Computed values

[r2SCAN meta-GGA] tetragonal BiCu4SrP2 in P4/mmm: Im ε_inter at ħω = 3 eV = 9.5, Im ε_inter at ħω = 5 eV = 7.4
[r2SCAN meta-GGA] hexagonal Rh6LaGe3Sb in P-6m2: Im ε_inter at ħω = 3 eV = 14, Im ε_inter at ħω = 5 eV = 9.5
[r2SCAN meta-GGA] AuSn in Cmcm: Im ε_inter at ħω = 3 eV = 11, Im ε_inter at ħω = 5 eV = 4.5
[r2SCAN meta-GGA] Hf6NiRh5 in Immm: Im ε_inter at ħω = 0.5 eV = 138, Im ε_inter at ħω = 0.75 eV = 61, Im ε_inter at ħω = 1 eV = 25, Im ε_inter at ħω = 1.25 eV = 13, Im ε_inter at ħω = 1.5 eV = 12, Im ε_inter at ħω = 2 eV = 8.8
[r²SCAN+rVV10] tetragonal FeBaC in P4/nmm: Im ε_inter at ħω = 3 eV = 5.9, Im ε_inter at ħω = 5 eV = 6.2
[r2SCAN meta-GGA] orthorhombic In4PtCa in Cmcm: Im ε_inter at ħω = 0.5 eV = 76, Im ε_inter at ħω = 0.75 eV = 48, Im ε_inter at ħω = 1 eV = 32, Im ε_inter at ħω = 1.25 eV = 29, Im ε_inter at ħω = 1.5 eV = 31, Im ε_inter at ħω = 2 eV = 24
[r2SCAN meta-GGA] rhombohedral Ni3Mg2Sc2 in R-3m: Im ε_inter at ħω = 3 eV = 10, Im ε_inter at ħω = 5 eV = 8.0
[r2SCAN meta-GGA] orthorhombic NaClF5 in Cmcm: Im ε_inter at ħω = 0.5 eV = 0.00, Im ε_inter at ħω = 0.75 eV = 0.00, Im ε_inter at ħω = 1 eV = 0.00, Im ε_inter at ħω = 1.25 eV = 0.00, Im ε_inter at ħω = 1.5 eV = 0.00, Im ε_inter at ħω = 2 eV = 0.03
[r2SCAN meta-GGA] DyCuSi in P63/mmc: Im ε_inter at ħω = 3 eV = 7.5, Im ε_inter at ħω = 5 eV = 11
[r2SCAN meta-GGA] La2Au2In3 in C2/m: Im ε_inter at ħω = 0.5 eV = 73, Im ε_inter at ħω = 0.75 eV = 55, Im ε_inter at ħω = 1 eV = 39, Im ε_inter at ħω = 1.25 eV = 29, Im ε_inter at ħω = 1.5 eV = 25, Im ε_inter at ħω = 2 eV = 19
[r2SCAN meta-GGA] Sc3TaCo4 in Pmmm: Im ε_inter at ħω = 3 eV = 18, Im ε_inter at ħω = 5 eV = 11
[r2SCAN meta-GGA] orthorhombic GaZn2Y2 in Cmmm: Im ε_inter at ħω = 0.5 eV = 66, Im ε_inter at ħω = 0.75 eV = 32, Im ε_inter at ħω = 1 eV = 19, Im ε_inter at ħω = 1.25 eV = 15, Im ε_inter at ħω = 1.5 eV = 17, Im ε_inter at ħω = 2 eV = 12
[r2SCAN meta-GGA] tetragonal Mo2CaSi2C in P4/mmm: Im ε_inter at ħω = 0.5 eV = 18, Im ε_inter at ħω = 0.75 eV = 22, Im ε_inter at ħω = 1 eV = 30, Im ε_inter at ħω = 1.25 eV = 27, Im ε_inter at ħω = 1.5 eV = 26, Im ε_inter at ħω = 2 eV = 25
[r2SCAN meta-GGA] orthorhombic AlZnAg2Ba in Imm2: Im ε_inter at ħω = 0.5 eV = 47, Im ε_inter at ħω = 0.75 eV = 39, Im ε_inter at ħω = 1 eV = 36, Im ε_inter at ħω = 1.25 eV = 33, Im ε_inter at ħω = 1.5 eV = 29, Im ε_inter at ħω = 2 eV = 12
[r2SCAN meta-GGA] orthorhombic Pt4Zr3Si4 in Immm: Im ε_inter at ħω = 0.5 eV = 62, Im ε_inter at ħω = 0.75 eV = 30, Im ε_inter at ħω = 1 eV = 22, Im ε_inter at ħω = 1.25 eV = 22, Im ε_inter at ħω = 1.5 eV = 23, Im ε_inter at ħω = 2 eV = 18
[r2SCAN meta-GGA] cubic PdSrBa3 in Pm-3m: Im ε_inter at ħω = 0.5 eV = 33, Im ε_inter at ħω = 0.75 eV = 35, Im ε_inter at ħω = 1 eV = 21, Im ε_inter at ħω = 1.25 eV = 19, Im ε_inter at ħω = 1.5 eV = 13, Im ε_inter at ħω = 2 eV = 7.3
[r²SCAN+rVV10] tetragonal PuTe2 in P4/nmm: Im ε_inter at ħω = 0.5 eV = 26, Im ε_inter at ħω = 0.75 eV = 12, Im ε_inter at ħω = 1 eV = 12, Im ε_inter at ħω = 1.25 eV = 11, Im ε_inter at ħω = 1.5 eV = 8.1, Im ε_inter at ħω = 2 eV = 5.4
[r2SCAN meta-GGA] tetragonal RuCoTaSc in P4mm: Im ε_inter at ħω = 3 eV = 21, Im ε_inter at ħω = 5 eV = 14
[r2SCAN meta-GGA] rhombohedral RhV3Hf2 in R-3m: Im ε_inter at ħω = 3 eV = 16, Im ε_inter at ħω = 5 eV = 8.9
[r2SCAN meta-GGA] orthorhombic In2Ca2SrGe in Cmcm: Im ε_inter at ħω = 0.5 eV = 11, Im ε_inter at ħω = 0.75 eV = 11, Im ε_inter at ħω = 1 eV = 13, Im ε_inter at ħω = 1.25 eV = 13, Im ε_inter at ħω = 1.5 eV = 16, Im ε_inter at ħω = 2 eV = 19
[r2SCAN meta-GGA] SrPdGaGe2 in I-4m2: Im ε_inter at ħω = 3 eV = 13, Im ε_inter at ħω = 5 eV = 7.9
[r2SCAN meta-GGA] tetragonal Pt4RhNi4 in I4/mmm: Im ε_inter at ħω = 0.5 eV = 136, Im ε_inter at ħω = 0.75 eV = 66, Im ε_inter at ħω = 1 eV = 48, Im ε_inter at ħω = 1.25 eV = 42, Im ε_inter at ħω = 1.5 eV = 36, Im ε_inter at ħω = 2 eV = 28
[r2SCAN meta-GGA] ZrTiCu2Ge4 in P4mm: Im ε_inter at ħω = 0.5 eV = 41, Im ε_inter at ħω = 0.75 eV = 28, Im ε_inter at ħω = 1 eV = 28, Im ε_inter at ħω = 1.25 eV = 37, Im ε_inter at ħω = 1.5 eV = 32, Im ε_inter at ħω = 2 eV = 25
[r2SCAN meta-GGA] orthorhombic GaCuCaSr in Amm2: Im ε_inter at ħω = 0.5 eV = 25, Im ε_inter at ħω = 0.75 eV = 30, Im ε_inter at ħω = 1 eV = 22, Im ε_inter at ħω = 1.25 eV = 16, Im ε_inter at ħω = 1.5 eV = 14, Im ε_inter at ħω = 2 eV = 8.6